Simulation summary

When I41/amd tungsten monoboride (001) grown on P63/mmc Ta2AlC(0001) is calculated with r²SCAN+rVV10, the work of separation is 6.04 J/m², the shortest distance across is 2.24 Å and the contact potential is -0.458 eV.

We ran r²SCAN on Tl2PdF6 in P-3m1, trigonal and found that its gap slope with pressure is -86.8 meV/GPa, its theoretical gap slope with log volume is 2.74 eV, its theoretical least direct gap slope with log volume is 2.72 eV and its hydrostatic bulk modulus is 31.6 GPa.

We ran DD-RSH-CAM on zinc on the selenium site (Zn_Se) in ordered Mg0.125Zn0.875Se in F-43m, cubic (Wyckoff position 16e at (0.63, 0.63, 0.63)) and found that its zero phonon line (hole capture at charge +1) is 2.00 eV, its relaxation energy (hole capture at charge +1) is 0.78 eV, its mean phonon energy (hole capture at charge +1) is 16 meV, its lower bound on the Huang Rhys factor (hole capture at charge +1) is 48.5, its classical barrier to nonradiative capture (hole capture at charge +1) is 0.48 eV and its emission peak if radiative (hole capture at charge +1) is 1.23 eV.

We ran r²SCAN+rVV10 on Mn3PtS8 in R-3m, rhombohedral and found that its mean Bader charge (Mn) is 1.34 e, its mean Bader charge (Pt) is 0.54 e and its mean Bader charge (S) is -0.57 e.

When TaPd6In in P4/mmm, tetragonal is calculated with r²SCAN, the electrons per atom (filled shells, In 5p) is 1.9 and the band centre from the Fermi level (filled shells, In 5p) is -4.04 eV.

When Rh2IrZn9 in P-1 is calculated with r²SCAN, the formation energy is -0.26 eV per atom.

We ran r²SCAN+rVV10 on K3Ac2ScS6 in C2/m, monoclinic and found that its electron density of states mass is 1.1 m_e, its effective density of conduction states at 300 K is 2.8e+19 per cm³, its distance to the next conduction band is 0.30 eV, its hole mass is 2.4 m_e, its hole density of states mass is 3.6 m_e and its effective density of valence states at 300 K is 1.7e+20 per cm³.

We ran r²SCAN on Mg4ZnCdS6 in C2/m, monoclinic and found that its static dielectric constant is 26.2.

When a gallium nitride channel with an Y0.7B0.3O1.5 dielectric is calculated with dielectric-dependent PBE0 (remark: a learned potential made the glass), the theoretical insulator gap is 6.492 eV.

When SrLaGe2 in Pmc21, orthorhombic is calculated with r²SCAN, the states at the Fermi level per eV per atom of its element (Sr 4d) is 0.50, the states at the Fermi level per eV per atom of its element (La 5d) is 0.78, the states at the Fermi level per eV per atom of its element (La 4f) is 0.093, the states at the Fermi level per eV per atom of its element (Ge 4s) is 0.038 and the states at the Fermi level per eV per atom of its element (Ge 4p) is 0.21.

When Sc2SiAs in Cmcm, orthorhombic is calculated with r²SCAN, the reflectance (450 nm) is 43 %, the reflectance (550 nm) is 44 %, the reflectance (633 nm) is 40 % and the reflectance (650 nm) is 39 %.

We ran PBEsol on AuAlSiSe4 in I-4 and found that its electron effective mass is 0.16 electron masses.